BiMnO5V (space group P-1, No. 2) by r²SCAN+U → formation energy -2.08 eV atom⁻¹
LiNbO6W (space group R3, No. 146) by r²SCAN, for one domain at 0 K → magnitude of d33 along [001] 9.6 pC/N
BaCoO2 (space group I-42d, No. 122) by r²SCAN+U → theoretical density 6.08 g/cc
KBSe3 (space group Cc) by PBEsol → volume 25.1 A^3/atom